Simulation summary

Pt3AlO2 (01-12) [P-3m1]
functional: DFT-r2SCAN
electron work function: 5.19 eV

BaZnPF [P4/nmm], point defect P_F, growth conditions giving the lowest defect formation energy
functional: r2SCAN with HSE06 band edges
remark: further charges may be stable
formation energy (EF = Eg/2): 4.50 eV

MgPu2O8 [C2/m]
functional: DFT-r2SCAN
E_above_hull: 129 meV atom⁻¹
cohesive energy of the solid: 5.18 eV/atom
calculated density: 7.52 g/cm3
energy of formation including the spin-orbit interaction: -2.448 eV/atom

Fe(H3PO4)2(H2PO4)2 [P-1]
functional: r2SCAN+U+rVV10
Fe local moment: 3.48 Bohr magnetons

melt-quenched amorphous As23Sb23Ge14S40
functional: DFT-r2SCAN
remark: a learned potential made the glass
low-frequency dielectric constant: 14.3

ε-Bi2O3 [Pccn], (010) surface, ending in O over Bi
functional: DFT-r2SCAN
vertical relaxation of surface oxygen (negative towards the centre of the slab): 0.00 angstrom

Cs2LiCeI6 [Fm-3m]
functional: r2SCAN+U
VBM-referenced center of mass of the occupied I 5p partial DOS: -1.59 eV

CsTmS2 [P63/mmc]
functional: r2SCAN+rVV10 and r2SCAN
Fröhlich polaron constant α of conduction electrons: 1.76
polaron binding energy E_pol (electron): 60 meV
polaron effective mass m*p (electron): 0.67 m_e

Hf4C2AsSe [P-6m2]
functional: DFT-r2SCAN
stiffness matrix element C11: 307 GPa
stiffness matrix element C12: 90.1 GPa
stiffness matrix element C13: 113 GPa
stiffness matrix element C33: 334 GPa
stiffness matrix element C44: 145 GPa

Ta3Zn2N [P4132], Ta and Zn on each other's sites, charge: 0
functional: DFT-r2SCAN
defect formation energy E_form of a closely spaced antisite pair: 3.11 eV

Sc5Ga3 [P63/mcm]
functional: DFT-r2SCAN
Re(ε) at 633 nm: -5.9
Im(ε) at 633 nm: 16

AgCO3 [C2/c]
functional: DFT-r2SCAN
calculated density: 4.78 g/cm3
signed distance to the hull of all other phases (positive above): 7 meV atom⁻¹
cohesive energy of the solid: 4.72 eV/atom

CsNa5Te3 [Cmcm]
functional: r2SCAN+rVV10
E_above_hull: 28 meV atom⁻¹
cohesive energy of the solid: 2.67 eV/atom
calculated density: 3.49 g/cm3
energy of formation including the spin-orbit interaction: -1.116 eV/atom

Bi2MnF12 [P1]
functional: r2SCAN+U
E_above_hull: 28 meV atom⁻¹
calculated density: 5.79 g/cm3
energy of formation including the spin-orbit interaction: -2.193 eV/atom

monoclinic Bi4Ti3O12, holes
functional: HSE06 + SOC
Seebeck coefficient at 300 K and a carrier concentration of 1e+18 cm⁻³: 697 uV/K
Seebeck coefficient at 300 K and a carrier concentration of 1e+19 cm⁻³: 499 uV/K
Seebeck coefficient at 300 K and a carrier concentration of 1e+20 cm⁻³: 301 uV/K
Seebeck coefficient at 300 K and a carrier concentration of 1e+21 cm⁻³: 114 uV/K

alpha-CuAlCl4, point defect H_i
functional: r2SCAN with HSE06 band edges
(1+/0) level relative to the valence band maximum: 1.20 eV
(1+/0) level's depth below the conduction band minimum: 3.29 eV
(0/1-) level relative to the valence band maximum: 2.21 eV
(0/1-) level's depth below the conduction band minimum: 2.28 eV

amorphous HfSiO4, interstitial C, mean over sites
functional: DFT-HSE06
remark: this method failed its lab check; a learned potential made the glass
(3+/2+) level relative to the valence band maximum: 0.72 eV
(3+/2+) level's depth below the conduction band minimum: 5.22 eV
(2+/1+) level relative to the valence band maximum: 3.66 eV
(2+/1+) level's depth below the conduction band minimum: 2.28 eV
(1+/0) level relative to the valence band maximum: 2.90 eV
(1+/0) level's depth below the conduction band minimum: 3.04 eV

YMg4Zn [Pmma]
functional: DFT-r2SCAN
interstitial electron count per f.u.: 0.33

Rb(H2)(SeH) [Pmc21]
functional: r2SCAN+rVV10
valence band DOS mass: 2.4 m_e
effective DOS Nv (T = 300 K): 9.6e+19 cm⁻³
splitting of the top two valence bands: 0.19 eV

C13H10N2O6 [P-1]
functional: r2SCAN+rVV10
NN C–H separation: 1.08 angstrom
NN C–O separation: 1.21 angstrom
NN O–N separation: 1.22 angstrom
NN C–N separation: 1.31 angstrom
minimum C–C interatomic distance: 1.38 angstrom

Co2FeGe [P4/mmm]
functional: DFT-r2SCAN
electric field gradient Vzz at Ge: 4.86 ×10²¹ V/m²
asymmetry parameter η of the Ge EFG tensor: 0.00
magnitude of the Ge quadrupole coupling constant: 23.0 MHz
highest-frequency Ge NQR line: 3.84 MHz

amorphous As13Sb10Te53Se24
functional: r2SCAN+rVV10
remark: a learned potential made the glass; this method failed its lab check; its conductivities tend to be low
thermal conductivity (Allen-Feldman, 300 K): 0.142 W/mK
Dth at 300 K: 0.117 mm²/s

NaBa3Ru2O9 [P-3m1], neutral Na-on-Ba antisite (site 1 of 2), 30-atom cell
functional: DFT-HSE06
mean density of states in a window of roughly ±0.4 eV centred on EF: 0.415 states/eV per atom

Ag2SnSe2 [C2/c]
functional: r2SCAN+rVV10
solar absorptivity of the opaque material: 53 %
fraction of daylight transmitted by a 10-nm-thick film: 21 %
spectral extent of optical hyperbolicity: 0.00 eV
average interband dielectric loss factor ε″ over the 800–2500 nm band: 6.8

cubic GaAs, (Si_As + Mg_Ga) complex
functional: DFT-HSE06
(0/1-) level relative to the valence band maximum: 0.11 eV
(0/1-) level's depth below the conduction band minimum: 1.24 eV
(1-/2-) level relative to the valence band maximum: 0.80 eV
(1-/2-) level's depth below the conduction band minimum: 0.55 eV

C4H8AgNO3S2 [P21/c]
functional: r2SCAN+rVV10
stiffness matrix element C44: 8.7 GPa
stiffness matrix element C55: 5.5 GPa
stiffness matrix element C66: 1.9 GPa
stiffness matrix element C15: -1.4 GPa
stiffness matrix element C25: 0.0 GPa
stiffness matrix element C35: -1.1 GPa

NpO2Cl [P21/m]
functional: r2SCAN+rVV10 shifted to the HSE06 gap
direct absorption onset at α = 1 μm⁻¹: 3.06 eV
calculated absorption threshold measured from the band-gap energy: 0.17 eV
direct absorption onset at α = 10 μm⁻¹: 3.25 eV
direct absorption coefficient at 589 nm: 0.00 per μm
ideal solar cell efficiency for a 0.5 μm thick absorber with direct absorption only: 3.8 %

Ba2FeSbS5 (010) [Pnma], Ba termination above S, from the bulk band edges
functional: r2SCAN+rVV10
surface ionization potential: 3.59 eV

Tc4GeAs6Te [Pm]
functional: DFT (LDA)
volume: 17.4 Å³/atom

LaMgPd2Si2 [P-3m1]
functional: DFT-r2SCAN
ρλ along the worst axis: 17.7 ×10⁻¹⁶ Ω m²

Cs2FeGaS4 [C2]
functional: r2SCAN+rVV10
hole effective mass mh* at 7° to the [10−1] axis: 4.0 m_e
hole effective mass mh* at 22° to the [101] axis: 9.6 m_e
b-axis hole effective mass: 14 m_e

LiSrP [P-6m2]
functional: DFT-r2SCAN
number of 3p electrons per phosphorus atom in filled states: 4.9
VBM-referenced center of mass of the occupied P 3p partial DOS: -1.22 eV